{"formula": "monoclinic SrMg3Pt2", "sg": "C2/m", "xc": "DFT-r2SCAN", "total DOS at the Fermi energy calculated with SOC [per eV per atom]": 0.34}
{"formula": "La2CoIr", "sg": "Amm2", "xc": "DFT-r2SCAN", "total DOS at the Fermi energy calculated with SOC [per eV per atom]": 0.62, "E_coh (SOC) [eV per atom]": 5.02}
{"formula": "Cr3IrN", "sg": "Pm-3m", "xc": "DFT-r2SCAN", "total DOS at the Fermi energy calculated with SOC [per eV per atom]": 0.61, "E_coh (SOC) [eV per atom]": 4.68}
{"formula": "MgMnSn", "sg": "Pnma", "xc": "DFT-r2SCAN", "total DOS at the Fermi energy calculated with SOC [per eV per atom]": 0.06}
{"formula": "tetragonal NpCuAsH", "sg": "P4/nmm", "xc": "DFT-r2SCAN", "total DOS at the Fermi energy calculated with SOC [per eV per atom]": 0.11}
{"formula": "Dy2OsB6", "sg": "Pbam", "xc": "DFT-r2SCAN", "total DOS at the Fermi energy calculated with SOC [per eV per atom]": 0.07}
{"formula": "monoclinic La4Pt2Cu5", "sg": "P2/m", "xc": "DFT-r2SCAN", "total DOS at the Fermi energy calculated with SOC [per eV per atom]": 0.60, "E_coh (SOC) [eV per atom]": 4.54}
{"formula": "cubic Cs2AgYbBr6", "sg": "Fm-3m", "xc": "r2SCAN+rVV10", "total DOS at the Fermi energy calculated with SOC [per eV per atom]": 0.30}